According to r2SCAN, Ta₅Cr₄Al (P4/mmm, no. 123) has a states at the Fermi level of 0.52 per eV per atom.

According to optB88-vdW, Sc₃Pd₂Ni (P4/mmm, no. 123) (-3% uniaxial strain along [110], other dimensions held) (remark: doubtful) has an energy relative to the unstrained cell of 8.376 meV/atom.

At the r2SCAN level, Nb on 6H-SiC(000-1) shows an interface energy of 0.61 J/m².

At the r2SCAN+rVV10 level, the BaPd(010)/CaO₂(001) interface shows a shortest distance across of 2.04 Å and an interface dipole of -0.98 eV.